DFT results

tetragonal Sn6Ir4Sc (I-42m, tetragonal) by DFT-r2SCAN => principal EFG component Vzz at the Sc site 3.21 ×10²¹ V/m², scandium electric field gradient (EFG) asymmetry parameter 0.00, Sc quadrupolar coupling constant CQ (absolute value) 17.1 MHz, frequency of the uppermost Sc NQR line 3.65 MHz
tetragonal UAsTe (I4/mmm, tetragonal) by DFT-r2SCAN => principal EFG component Vzz at the As site -29.0 ×10²¹ V/m², arsenic electric field gradient (EFG) asymmetry parameter 0.66, As quadrupolar coupling constant CQ (absolute value) 218 MHz, frequency of the uppermost As NQR line 117 MHz, principal EFG component Vzz at the Te site -3.65 ×10²¹ V/m², tellurium electric field gradient (EFG) asymmetry parameter 0.18
monoclinic FeV10 (C2/m, monoclinic) by DFT-r2SCAN => principal EFG component Vzz at the Fe site 0.61 ×10²¹ V/m², iron electric field gradient (EFG) asymmetry parameter 0.45
Ba(XeF2)5(AsF6)2 (Fmmm) by DFT-r2SCAN => principal EFG component Vzz at the Ba site -4.60 ×10²¹ V/m², barium electric field gradient (EFG) asymmetry parameter 0.20, Ba quadrupolar coupling constant CQ (absolute value) 26.3 MHz, frequency of the uppermost Ba NQR line 13.2 MHz, principal EFG component Vzz at the As site 2.84 ×10²¹ V/m², arsenic electric field gradient (EFG) asymmetry parameter 0.06
monoclinic UO8P2 (C2/m, monoclinic) by r2SCAN+rVV10 => principal EFG component Vzz at the U site -59.9 ×10²¹ V/m², uranium electric field gradient (EFG) asymmetry parameter 0.74
triclinic C14H24Br3CoN4 (P-1, triclinic) by r2SCAN+rVV10 => principal EFG component Vzz at the Co site 6.20 ×10²¹ V/m², cobalt electric field gradient (EFG) asymmetry parameter 0.81, Co quadrupolar coupling constant CQ (absolute value) 63.0 MHz, frequency of the uppermost Co NQR line 12.5 MHz
tetragonal Rh4Ni5 (I4/mmm, tetragonal) by DFT-r2SCAN => principal EFG component Vzz at the Rh site 0.59 ×10²¹ V/m², rhodium electric field gradient (EFG) asymmetry parameter 0.05
triclinic C14H22O8P2S2 (P-1, triclinic) by r2SCAN+rVV10 => principal EFG component Vzz at the P site -3.04 ×10²¹ V/m², phosphorus electric field gradient (EFG) asymmetry parameter 0.61, principal EFG component Vzz at the S site -20.2 ×10²¹ V/m², sulfur electric field gradient (EFG) asymmetry parameter 0.41, S quadrupolar coupling constant CQ (absolute value) 33.8 MHz, frequency of the uppermost S NQR line 17.4 MHz
trigonal PuAgRbBr6 (P-31c, trigonal) by r2SCAN+U => principal EFG component Vzz at the Br site -12.2 ×10²¹ V/m², bromine electric field gradient (EFG) asymmetry parameter 0.77, Br quadrupolar coupling constant CQ (absolute value) 91.0 MHz, frequency of the uppermost Br NQR line 49.8 MHz
CoRuIr3 (C2/m) by DFT-r2SCAN => principal EFG component Vzz at the Co site -1.77 ×10²¹ V/m², cobalt electric field gradient (EFG) asymmetry parameter 0.46, Co quadrupolar coupling constant CQ (absolute value) 17.9 MHz, frequency of the uppermost Co NQR line 3.76 MHz, principal EFG component Vzz at the Ru site 0.78 ×10²¹ V/m²
monoclinic Zn5Pd6Fe (C2/m, monoclinic) by DFT-r2SCAN => principal EFG component Vzz at the Fe site -2.89 ×10²¹ V/m², iron electric field gradient (EFG) asymmetry parameter 0.69
tetragonal NbRb2Br5Cl (I4mm, tetragonal) by r2SCAN+rVV10 => principal EFG component Vzz at the Rb site -0.88 ×10²¹ V/m², rubidium electric field gradient (EFG) asymmetry parameter 0.58, Rb quadrupolar coupling constant CQ (absolute value) 2.84 MHz, frequency of the uppermost Rb NQR line 1.50 MHz, principal EFG component Vzz at the Nb site 8.82 ×10²¹ V/m², niobium electric field gradient (EFG) asymmetry parameter 0.00
orthorhombic BeRb2F4 (Pnma, orthorhombic) by DFT-r2SCAN => principal EFG component Vzz at the Be site 0.048 ×10²¹ V/m², beryllium electric field gradient (EFG) asymmetry parameter 0.99, Be quadrupolar coupling constant CQ (absolute value) 0.062 MHz, frequency of the uppermost Be NQR line 0.036 MHz
monoclinic RhCa2As2 (C2/m, monoclinic) by DFT-r2SCAN => principal EFG component Vzz at the Rh site 9.11 ×10²¹ V/m², rhodium electric field gradient (EFG) asymmetry parameter 0.55
monoclinic V2RhS6 (C2/m, monoclinic) by r2SCAN+rVV10 => principal EFG component Vzz at the Rh site 9.00 ×10²¹ V/m², rhodium electric field gradient (EFG) asymmetry parameter 0.56, principal EFG component Vzz at the V site 1.58 ×10²¹ V/m², vanadium electric field gradient (EFG) asymmetry parameter 0.36, V quadrupolar coupling constant CQ (absolute value) 1.98 MHz, frequency of the uppermost V NQR line 0.419 MHz
tetragonal Al8CuZr2 (P4/mmm, tetragonal) by DFT-r2SCAN => principal EFG component Vzz at the Zr site -0.88 ×10²¹ V/m², zirconium electric field gradient (EFG) asymmetry parameter 0.00, Zr quadrupolar coupling constant CQ (absolute value) 3.76 MHz, frequency of the uppermost Zr NQR line 1.13 MHz, principal EFG component Vzz at the Cu site 2.78 ×10²¹ V/m², copper electric field gradient (EFG) asymmetry parameter 0.00
trigonal Al2TaHf3C2 (P3m1, trigonal) by DFT-r2SCAN => principal EFG component Vzz at the Ta site 0.57 ×10²¹ V/m², tantalum electric field gradient (EFG) asymmetry parameter 0.00, Ta quadrupolar coupling constant CQ (absolute value) 43.7 MHz, frequency of the uppermost Ta NQR line 9.37 MHz
Ra2YO3Cl (P4/nmm) by DFT-r2SCAN => principal EFG component Vzz at the Y site 11.6 ×10²¹ V/m², yttrium electric field gradient (EFG) asymmetry parameter 0.00, principal EFG component Vzz at the Cl site 1.16 ×10²¹ V/m², chlorine electric field gradient (EFG) asymmetry parameter 0.00, Cl quadrupolar coupling constant CQ (absolute value) 2.29 MHz, frequency of the uppermost Cl NQR line 1.14 MHz
tetragonal Sn2GaNi9 (P4/mmm, tetragonal) by DFT-r2SCAN => principal EFG component Vzz at the Ga site -0.16 ×10²¹ V/m², gallium electric field gradient (EFG) asymmetry parameter 0.00, Ga quadrupolar coupling constant CQ (absolute value) 0.644 MHz, frequency of the uppermost Ga NQR line 0.322 MHz, principal EFG component Vzz at the Sn site 1.31 ×10²¹ V/m², tin electric field gradient (EFG) asymmetry parameter 0.00
rhombohedral Ru3Y2Si (R-3m, rhombohedral) by DFT-r2SCAN => principal EFG component Vzz at the Y site 1.38 ×10²¹ V/m², yttrium electric field gradient (EFG) asymmetry parameter 0.00, principal EFG component Vzz at the Ru site -9.00 ×10²¹ V/m², ruthenium electric field gradient (EFG) asymmetry parameter 0.77, Ru quadrupolar coupling constant CQ (absolute value) 100 MHz, frequency of the uppermost Ru NQR line 27.5 MHz
tetragonal In8Cu4Ca (I4/mmm, tetragonal) by DFT-r2SCAN => principal EFG component Vzz at the Ca site 0.49 ×10²¹ V/m², calcium electric field gradient (EFG) asymmetry parameter 0.00, Ca quadrupolar coupling constant CQ (absolute value) 0.482 MHz, frequency of the uppermost Ca NQR line 0.103 MHz, principal EFG component Vzz at the Cu site -1.27 ×10²¹ V/m², copper electric field gradient (EFG) asymmetry parameter 0.32
monoclinic Ni5Co (C2/m, monoclinic) by DFT-r2SCAN => principal EFG component Vzz at the Co site -1.94 ×10²¹ V/m², cobalt electric field gradient (EFG) asymmetry parameter 0.59, Co quadrupolar coupling constant CQ (absolute value) 19.7 MHz, frequency of the uppermost Co NQR line 4.07 MHz
PdPtTe3 (R-3) by r2SCAN+rVV10 => principal EFG component Vzz at the Te site -28.6 ×10²¹ V/m², tellurium electric field gradient (EFG) asymmetry parameter 0.13
orthorhombic Ga2InLa8 (Immm, orthorhombic) by DFT-r2SCAN => principal EFG component Vzz at the In site -6.74 ×10²¹ V/m², indium electric field gradient (EFG) asymmetry parameter 0.22, In quadrupolar coupling constant CQ (absolute value) 126 MHz, frequency of the uppermost In NQR line 20.9 MHz, principal EFG component Vzz at the Ga site 3.63 ×10²¹ V/m², gallium electric field gradient (EFG) asymmetry parameter 0.39
tetragonal Pd3Mg (I4/mmm, tetragonal) by DFT-r2SCAN => principal EFG component Vzz at the Mg site -0.06 ×10²¹ V/m², magnesium electric field gradient (EFG) asymmetry parameter 0.00, Mg quadrupolar coupling constant CQ (absolute value) 0.289 MHz, frequency of the uppermost Mg NQR line 0.087 MHz
CoNi12Al3 (P4/mmm) by DFT-r2SCAN => principal EFG component Vzz at the Co site -3.69 ×10²¹ V/m², cobalt electric field gradient (EFG) asymmetry parameter 0.00, Co quadrupolar coupling constant CQ (absolute value) 37.5 MHz, frequency of the uppermost Co NQR line 8.04 MHz
monoclinic MnCuS4 (P21/c, monoclinic) by DFT-r2SCAN => principal EFG component Vzz at the Cu site -0.36 ×10²¹ V/m², copper electric field gradient (EFG) asymmetry parameter 0.64, Cu quadrupolar coupling constant CQ (absolute value) 1.93 MHz, frequency of the uppermost Cu NQR line 1.03 MHz, principal EFG component Vzz at the Mn site -1.10 ×10²¹ V/m², manganese electric field gradient (EFG) asymmetry parameter 0.56
YCo2RhSi2 (Imma) by DFT-r2SCAN => principal EFG component Vzz at the Rh site 5.70 ×10²¹ V/m², rhodium electric field gradient (EFG) asymmetry parameter 0.42, principal EFG component Vzz at the Si site -3.12 ×10²¹ V/m², silicon electric field gradient (EFG) asymmetry parameter 0.66
Ba2AuZn3Ga4 (P-4m2) by DFT-r2SCAN => principal EFG component Vzz at the Ba site 1.52 ×10²¹ V/m², barium electric field gradient (EFG) asymmetry parameter 0.49, Ba quadrupolar coupling constant CQ (absolute value) 8.68 MHz, frequency of the uppermost Ba NQR line 4.51 MHz
tetragonal Bi2CaS2F4 (I4/mmm, tetragonal) by DFT-r2SCAN => principal EFG component Vzz at the F site -2.27 ×10²¹ V/m², fluorine electric field gradient (EFG) asymmetry parameter 0.31
monoclinic NbYCa2O6 (C2/m, monoclinic) by DFT-r2SCAN => principal EFG component Vzz at the Ca site -2.89 ×10²¹ V/m², calcium electric field gradient (EFG) asymmetry parameter 0.63, Ca quadrupolar coupling constant CQ (absolute value) 2.85 MHz, frequency of the uppermost Ca NQR line 0.585 MHz, principal EFG component Vzz at the Y site -4.96 ×10²¹ V/m², yttrium electric field gradient (EFG) asymmetry parameter 0.50
triclinic C13H18N4O3S (P-1, triclinic) by r2SCAN+rVV10 => principal EFG component Vzz at the S site 21.3 ×10²¹ V/m², sulfur electric field gradient (EFG) asymmetry parameter 0.61, S quadrupolar coupling constant CQ (absolute value) 35.8 MHz, frequency of the uppermost S NQR line 19.0 MHz